r²SCAN predicts that tetragonal Zn2RuSc [I4/mmm] has an occupation n_3d per Sc atom of 2.1, a centroid of the occupied Sc 3d PDOS (EF = 0) of -2.39 eV, an occupation n_4d per Ru atom of 7.8, a centroid of the occupied Ru 4d PDOS (EF = 0) of -2.04 eV, an occupation n_3d per Zn atom of 9.9 and a centroid of the occupied Zn 3d PDOS (EF = 0) of -7.46 eV.
r²SCAN gives tetragonal Sn3Pt12Sc [P4/mmm] an occupation n_5p per Sn atom of 2.5 and a centroid of the occupied Sn 5p PDOS (EF = 0) of -5.38 eV.
r²SCAN gives rhombohedral BiSrBaSbO6 [R3] an occupation n_5p per Ba atom of 5.9, a mean energy of the filled barium 5p states measured from the valence band edge of -11.37 eV, an occupation n_6s per Bi atom of 1.8, a mean energy of the filled bismuth 6s states measured from the valence band edge of -8.15 eV, an occupation n_6p per Bi atom of 1.3 and a mean energy of the filled bismuth 6p states measured from the valence band edge of -4.49 eV.
r²SCAN gives orthorhombic InSc2Si [Amm2] an occupation n_3p per Si atom of 3.2 and a centroid of the occupied Si 3p PDOS (EF = 0) of -2.57 eV.
r²SCAN gives tetragonal PdRu2V [P4/mmm] an occupation n_3d per V atom of 3.8, a centroid of the occupied V 3d PDOS (EF = 0) of -2.14 eV, an occupation n_4d per Ru atom of 7.3, a centroid of the occupied Ru 4d PDOS (EF = 0) of -2.74 eV, an occupation n_4d per Pd atom of 9.1 and a centroid of the occupied Pd 4d PDOS (EF = 0) of -4.13 eV.
r2SCAN+rVV10 gives monoclinic C8H6ClFO3 [P21] an occupation n_2p per C atom of 2.5, a mean energy of the filled carbon 2p states measured from the valence band edge of -4.86 eV, an occupation n_1s per H atom of 0.6, a mean energy of the filled hydrogen 1s states measured from the valence band edge of -6.01 eV, an occupation n_2p per O atom of 4.6 and a mean energy of the filled oxygen 2p states measured from the valence band edge of -4.27 eV.
r²SCAN predicts that monoclinic IrNiLa3 [C2/m] has an occupation n_5d per La atom of 2.1, a centroid of the occupied La 5d PDOS (EF = 0) of -2.01 eV, an occupation n_4f per La atom of 0.2, a centroid of the occupied La 4f PDOS (EF = 0) of -2.00 eV, an occupation n_3d per Ni atom of 8.9 and a centroid of the occupied Ni 3d PDOS (EF = 0) of -1.94 eV.
r²SCAN gives tetragonal ZnRh5Ni2Y2 [P4/mbm] an occupation n_3d per Zn atom of 10 and a centroid of the occupied Zn 3d PDOS (EF = 0) of -6.98 eV.
r2SCAN+U gives LaFe3(BO3)4 [R32] an occupation n_2p per B atom of 1.0, a mean energy of the filled boron 2p states measured from the valence band edge of -4.77 eV, an occupation n_2p per O atom of 5.0 and a mean energy of the filled oxygen 2p states measured from the valence band edge of -3.17 eV.
r2SCAN+U+rVV10 gives Mn5(TeO3)4Cl2 [P21/c] an occupation n_3p per Cl atom of 5.7, a mean energy of the filled chlorine 3p states measured from the valence band edge of -2.84 eV, an occupation n_2p per O atom of 5.1 and a mean energy of the filled oxygen 2p states measured from the valence band edge of -3.88 eV.
r²SCAN predicts that CrB-type CoY [Cmcm] has an occupation n_4d per Y atom of 2.1, a centroid of the occupied Y 4d PDOS (EF = 0) of -1.80 eV, an occupation n_3d per Co atom of 7.9 and a centroid of the occupied Co 3d PDOS (EF = 0) of -2.14 eV.
r2SCAN+rVV10 gives TeS2 [Pbcn] an occupation n_5s per Te atom of 1.9, a mean energy of the filled tellurium 5s states measured from the valence band edge of -11.47 eV, an occupation n_5p per Te atom of 3.1, an occupation n_3p per S atom of 4.5 and a mean energy of the filled sulfur 3p states measured from the valence band edge of -2.21 eV.